DFT results

formula; symmetry; functional; result
K2ZnGeS4; I-4; r2SCAN+rVV10; "average atomic basin volume of potassium from Bader analysis 21.1 Å3; average atomic basin volume of zinc from Bader analysis 13.9 Å3; average atomic basin volume of germanium from Bader analysis 13.2 Å3; average atomic basin volume of sulfur from Bader analysis 31.7 Å3"
Mo2Nb; Fmmm; r2SCAN; "average atomic basin volume of niobium from Bader analysis 15.5 Å3; average atomic basin volume of molybdenum from Bader analysis 16.7 Å3"
CdCeKCl6; P-31c; r2SCAN+U; "average atomic basin volume of potassium from Bader analysis 22.6 Å3; average atomic basin volume of cerium from Bader analysis 20.3 Å3; average atomic basin volume of cadmium from Bader analysis 16.0 Å3; average atomic basin volume of chlorine from Bader analysis 36.2 Å3"
Sn4Ag3PtBa2; P-4m2; r2SCAN; "average atomic basin volume of barium from Bader analysis 27.5 Å3; average atomic basin volume of platinum from Bader analysis 27.7 Å3; average atomic basin volume of silver from Bader analysis 24.1 Å3; average atomic basin volume of tin from Bader analysis 26.9 Å3"
ZnAgZr; C2/m; r2SCAN; "average atomic basin volume of zirconium from Bader analysis 16.7 Å3; average atomic basin volume of silver from Bader analysis 20.7 Å3; average atomic basin volume of zinc from Bader analysis 17.1 Å3"
rock-salt lithium hydride; -; r2SCAN; "average atomic basin volume of lithium from Bader analysis 3.4 Å3; average atomic basin volume of hydrogen from Bader analysis 12.7 Å3"
In4YSrO8; R3m; r2SCAN; "average atomic basin volume of strontium from Bader analysis 18.7 Å3; average atomic basin volume of yttrium from Bader analysis 12.5 Å3; average atomic basin volume of indium from Bader analysis 14.4 Å3; average atomic basin volume of oxygen from Bader analysis 15.3 Å3"
Ca3In2Ge4; C2/m; r2SCAN; "average atomic basin volume of calcium from Bader analysis 15.2 Å3; average atomic basin volume of indium from Bader analysis 24.9 Å3; average atomic basin volume of germanium from Bader analysis 30.9 Å3"
PtIr3; P4/mmm; r2SCAN; "average atomic basin volume of iridium from Bader analysis 14.3 Å3; average atomic basin volume of platinum from Bader analysis 15.1 Å3"
Cu2TlCsI4; I222; r2SCAN+rVV10; "average atomic basin volume of cesium from Bader analysis 36.5 Å3; average atomic basin volume of thallium from Bader analysis 34.4 Å3; average atomic basin volume of copper from Bader analysis 19.9 Å3; average atomic basin volume of iodine from Bader analysis 48.0 Å3"
CuIr2Rh; C2/m; r2SCAN; "average atomic basin volume of rhodium from Bader analysis 13.7 Å3; average atomic basin volume of iridium from Bader analysis 15.2 Å3; average atomic basin volume of copper from Bader analysis 10.1 Å3"
PtPd2Sr8; C2/m; r2SCAN; "average atomic basin volume of strontium from Bader analysis 33.3 Å3; average atomic basin volume of palladium from Bader analysis 59.0 Å3; average atomic basin volume of platinum from Bader analysis 61.0 Å3"
Bi3ZnTi5; P6_3/mcm; r2SCAN; "average atomic basin volume of titanium from Bader analysis 12.7 Å3; average atomic basin volume of zinc from Bader analysis 18.5 Å3; average atomic basin volume of bismuth from Bader analysis 29.4 Å3"
C6H10O; P2_12_12_1; r2SCAN+rVV10; "average atomic basin volume of carbon from Bader analysis 8.2 Å3; average atomic basin volume of hydrogen from Bader analysis 6.5 Å3; average atomic basin volume of oxygen from Bader analysis 17.9 Å3"
AuPd7P2; I4/mmm; r2SCAN; "average atomic basin volume of palladium from Bader analysis 15.7 Å3; average atomic basin volume of gold from Bader analysis 18.0 Å3; average atomic basin volume of phosphorus from Bader analysis 12.6 Å3"
ordered CaMgGe0.5Si0.5; P4mm; r2SCAN; "average atomic basin volume of calcium from Bader analysis 15.8 Å3; average atomic basin volume of magnesium from Bader analysis 7.0 Å3; average atomic basin volume of germanium from Bader analysis 47.4 Å3; average atomic basin volume of silicon from Bader analysis 47.6 Å3"
CuSb6O16S2; P-1; r2SCAN+rVV10; "average atomic basin volume of copper from Bader analysis 12.0 Å3; average atomic basin volume of antimony from Bader analysis 19.0 Å3; average atomic basin volume of oxygen from Bader analysis 14.4 Å3; average atomic basin volume of sulfur from Bader analysis 3.6 Å3"
CuSc2Ge2; P4/mbm; r2SCAN; "average atomic basin volume of scandium from Bader analysis 11.7 Å3; average atomic basin volume of copper from Bader analysis 18.5 Å3; average atomic basin volume of germanium from Bader analysis 22.7 Å3"
Sr4NiCoFe2O12; Cm; r2SCAN+U; "average atomic basin volume of strontium from Bader analysis 14.9 Å3; average atomic basin volume of nickel from Bader analysis 7.2 Å3; average atomic basin volume of cobalt from Bader analysis 6.8 Å3; average atomic basin volume of iron from Bader analysis 6.5 Å3; average atomic basin volume of oxygen from Bader analysis 11.6 Å3"
La2Rh2In3; C2/m; r2SCAN; "average atomic basin volume of lanthanum from Bader analysis 23.4 Å3; average atomic basin volume of rhodium from Bader analysis 23.5 Å3; average atomic basin volume of indium from Bader analysis 23.5 Å3"
CuLaSi2; Cmcm; r2SCAN; "average atomic basin volume of lanthanum from Bader analysis 21.2 Å3; average atomic basin volume of copper from Bader analysis 14.4 Å3; average atomic basin volume of silicon from Bader analysis 19.5 Å3"
Ta3Rh2Ir; P4/mmm; r2SCAN; "average atomic basin volume of tantalum from Bader analysis 13.5 Å3; average atomic basin volume of rhodium from Bader analysis 17.5 Å3; average atomic basin volume of iridium from Bader analysis 18.8 Å3"
Al5Sr5Si; P-6m2; r2SCAN; "average atomic basin volume of strontium from Bader analysis 22.2 Å3; average atomic basin volume of aluminum from Bader analysis 28.2 Å3; average atomic basin volume of silicon from Bader analysis 55.3 Å3"
Rb2TlRhF6; Fm-3m; r2SCAN; "average atomic basin volume of rubidium from Bader analysis 28.0 Å3; average atomic basin volume of thallium from Bader analysis 25.4 Å3; average atomic basin volume of rhodium from Bader analysis 11.9 Å3; average atomic basin volume of fluorine from Bader analysis 15.8 Å3"
Ga4As3N; P-43m; r2SCAN; "average atomic basin volume of gallium from Bader analysis 14.5 Å3; average atomic basin volume of arsenic from Bader analysis 27.0 Å3; average atomic basin volume of nitrogen from Bader analysis 16.1 Å3"
InMgY; P-62m; r2SCAN; "average atomic basin volume of yttrium from Bader analysis 19.2 Å3; average atomic basin volume of magnesium from Bader analysis 8.7 Å3; average atomic basin volume of indium from Bader analysis 48.4 Å3"
Zr4PtCu; Cmmm; r2SCAN; "average atomic basin volume of zirconium from Bader analysis 17.6 Å3; average atomic basin volume of platinum from Bader analysis 26.7 Å3; average atomic basin volume of copper from Bader analysis 18.6 Å3"
La2Bi2O7; Fd-3m; r2SCAN; "average atomic basin volume of lanthanum from Bader analysis 19.0 Å3; average atomic basin volume of bismuth from Bader analysis 15.7 Å3; average atomic basin volume of oxygen from Bader analysis 15.0 Å3"
NiMg2Na2H6; Pnma; r2SCAN; "average atomic basin volume of sodium from Bader analysis 9.8 Å3; average atomic basin volume of magnesium from Bader analysis 6.2 Å3; average atomic basin volume of nickel from Bader analysis 18.4 Å3; average atomic basin volume of hydrogen from Bader analysis 12.7 Å3"
ordered Pd3In0.5Ga0.5; P4/mmm; r2SCAN; "average atomic basin volume of palladium from Bader analysis 16.0 Å3; average atomic basin volume of indium from Bader analysis 14.6 Å3; average atomic basin volume of gallium from Bader analysis 12.0 Å3"
Zr2Sc; C2/m; r2SCAN; "average atomic basin volume of scandium from Bader analysis 14.6 Å3; average atomic basin volume of zirconium from Bader analysis 28.3 Å3"
Cu2IrNiSc4; R-3m; r2SCAN; "average atomic basin volume of scandium from Bader analysis 10.8 Å3; average atomic basin volume of nickel from Bader analysis 22.2 Å3; average atomic basin volume of iridium from Bader analysis 28.0 Å3; average atomic basin volume of copper from Bader analysis 19.3 Å3"